DFT results

Calculations on rock-salt PbSe (Fm-3m) with PBEsol yield a volume of the conventional unit cell (Z = 4) of 227.4 Å³.
With r2SCAN, we obtain for MgCu2Ge2 (I4/mmm) a unit cell volume of 160.7 Å³ and a number of atoms in the cell of 10.
Calculations on NiCoPt2O6 (R3) with HSE06 yield a unit cell volume (hexagonal axes, 30 atoms) of 318.3 Å³ and a volume per atom of 10.61 Å³.
Calculations on In3BSbAs3 (Amm2) with optPBE-vdW yield a cell volume of 432.8 Å³, a number of atoms in the cell of 16 and a volume per atom of 27.05 Å³.
With PBE+D3, we obtain for (C3N3Cl3)(Cl2)2 (Cm) a volume of the conventional unit cell (Z = 2) of 542.4 Å³.
With PBE, we obtain for YSc2In3N6 (Cm) a conventional cell volume (24 atoms) of 307.8 Å³.
With WC, we obtain for hexagonal trisodium phosphide a unit cell volume (Z = 2) of 187.6 Å³.
With r2SCAN, we obtain for SbRuF6 (R-3) a volume of the unit cell (hexagonal axes) of 355.8 Å³ and a number of formula units Z of 3.